Simulation summary

With DFT (r2SCAN), we obtain for SrIr2Si2 (space group Fddd) a distance between the nearest iridium and silicon atoms of 2.33 Å and a distance between the nearest strontium and silicon atoms of 3.20 Å.
Calculations on Ba₂CmO₄ (space group #55) with DFT (r2SCAN) yield a closest curium–oxygen separation of 2.10 Å and a distance between the nearest barium and oxygen atoms of 2.63 Å.
Calculations on Ra4SnI4 (space group C2/m) with r2SCAN+rVV10 yield a distance between the nearest radium and tin atoms of 3.41 Å and a distance between the nearest radium and iodine atoms of 3.58 Å.
Calculations on Y3MgAg3In2 (space group Amm2) with DFT (r2SCAN) yield a distance between the nearest magnesium and silver atoms of 2.76 Å, a distance between the nearest silver and indium atoms of 2.84 Å and a distance between the nearest yttrium and silver atoms of 3.08 Å.
With DFT (r2SCAN), we obtain for KCuSe (space group #194) a distance between the nearest copper and selenium atoms of 2.40 Å and a distance between the nearest potassium and copper atoms of 3.40 Å.
Calculations on Ca₂LaCu₂Al₇ (space group #166) with DFT (r2SCAN) yield a distance between the nearest copper and aluminum atoms of 2.55 Å, an Al–Al nearest-neighbor distance of 2.75 Å, a distance between the nearest lanthanum and copper atoms of 3.22 Å and a distance between the nearest calcium and aluminum atoms of 3.26 Å.
Calculations on SmH₃ (space group #165) with DFT (r2SCAN) yield a H–H nearest-neighbor distance of 2.18 Å and a distance between the nearest samarium and hydrogen atoms of 2.20 Å.
Calculations on SrMgAu₂Si₂ (space group #164) with DFT (r2SCAN) yield a distance between the nearest gold and silicon atoms of 2.51 Å, a distance between the nearest magnesium and gold atoms of 2.86 Å and a distance between the nearest strontium and silicon atoms of 3.30 Å.
Calculations on Ba₂PbThO₆ (space group #14) with DFT (r2SCAN) yield a distance between the nearest lead and oxygen atoms of 2.19 Å, a distance between the nearest thorium and oxygen atoms of 2.29 Å and a distance between the nearest barium and oxygen atoms of 2.72 Å.
With r2SCAN+rVV10, we obtain for C₂₄H₃₂CoN₁₀O₁₀ (space group #2) a distance between the nearest oxygen and hydrogen atoms of 0.98 Å, a distance between the nearest nitrogen and hydrogen atoms of 1.04 Å, a distance between the nearest carbon and hydrogen atoms of 1.07 Å, a distance between the nearest carbon and oxygen atoms of 1.26 Å, a distance between the nearest carbon and nitrogen atoms of 1.33 Å and a C–C nearest-neighbor distance of 1.37 Å.
With DFT (r2SCAN), we obtain for FeRhPt3 (space group Cmcm) a distance between the nearest iron and platinum atoms of 2.68 Å, a distance between the nearest rhodium and platinum atoms of 2.70 Å and a Pt–Pt nearest-neighbor distance of 2.73 Å.
Calculations on Ba₂CaSi₂O₆ (space group #166) with DFT (r2SCAN) yield a distance between the nearest silicon and oxygen atoms of 1.63 Å, a distance between the nearest calcium and oxygen atoms of 2.28 Å and a distance between the nearest barium and oxygen atoms of 2.95 Å.
With DFT (r2SCAN), we obtain for Zr₁₀Ga₃Sb₃ (space group #189) a Zr–Zr nearest-neighbor distance of 2.77 Å, a distance between the nearest zirconium and gallium atoms of 2.83 Å and a distance between the nearest zirconium and antimony atoms of 2.87 Å.
With DFT (r2SCAN), we obtain for Ca₂Pt₃AgGe₄ (space group #115) a distance between the nearest platinum and germanium atoms of 2.45 Å, a distance between the nearest silver and germanium atoms of 2.57 Å and a distance between the nearest calcium and germanium atoms of 3.30 Å.
With DFT (r2SCAN), we obtain for La₂Rh₄GeSb₃ (space group #115) a distance between the nearest rhodium and germanium atoms of 2.55 Å, a distance between the nearest rhodium and antimony atoms of 2.55 Å and a distance between the nearest lanthanum and germanium atoms of 3.38 Å.
Calculations on SrRhPdSn₂ (space group #129) with DFT (r2SCAN) yield a distance between the nearest rhodium and tin atoms of 2.63 Å, a distance between the nearest palladium and tin atoms of 2.70 Å and a distance between the nearest strontium and palladium atoms of 3.44 Å.
With DFT (r2SCAN), we obtain for Na₂SmBiS₄ (space group #10) a distance between the nearest samarium and sulfur atoms of 2.81 Å, a distance between the nearest bismuth and sulfur atoms of 2.83 Å and a distance between the nearest sodium and sulfur atoms of 2.92 Å.
With r2SCAN+rVV10, we obtain for Mg₂Te₃ (space group #15) a Te–Te nearest-neighbor distance of 2.84 Å and a distance between the nearest magnesium and tellurium atoms of 2.85 Å.
Calculations on C₆H₁₀EuN₃O₁₁P₂ (space group #15) with r2SCAN+rVV10 yield a distance between the nearest oxygen and hydrogen atoms of 0.98 Å, a distance between the nearest carbon and hydrogen atoms of 1.09 Å, a distance between the nearest oxygen and nitrogen atoms of 1.23 Å, a distance between the nearest carbon and oxygen atoms of 1.24 Å, a distance between the nearest carbon and nitrogen atoms of 1.33 Å and a distance between the nearest phosphorus and oxygen atoms of 1.50 Å.
With DFT (r2SCAN), we obtain for LaMgFeAl₂ (space group #123) a distance between the nearest iron and aluminum atoms of 2.33 Å, a distance between the nearest magnesium and iron atoms of 2.41 Å and a distance between the nearest lanthanum and magnesium atoms of 3.29 Å.
With DFT (r2SCAN), we obtain for FeCo₂Pt (space group #119) a Co–Co nearest-neighbor distance of 2.60 Å, a distance between the nearest iron and cobalt atoms of 2.60 Å and a distance between the nearest iron and platinum atoms of 2.60 Å.
Calculations on Ni15PdZn4 (space group P4/mmm) with DFT (r2SCAN) yield a Ni–Ni nearest-neighbor distance of 2.49 Å, a distance between the nearest nickel and zinc atoms of 2.49 Å and a distance between the nearest nickel and palladium atoms of 2.51 Å.
With DFT (r2SCAN), we obtain for Y₄AuCSb (space group #63) a distance between the nearest yttrium and carbon atoms of 2.40 Å, a distance between the nearest yttrium and gold atoms of 2.89 Å and a distance between the nearest yttrium and antimony atoms of 3.04 Å.
With DFT (r2SCAN), we obtain for LiAc4CuO8 (space group Cmmm) a distance between the nearest copper and oxygen atoms of 1.89 Å, a distance between the nearest lithium and oxygen atoms of 2.24 Å and a distance between the nearest actinium and oxygen atoms of 2.46 Å.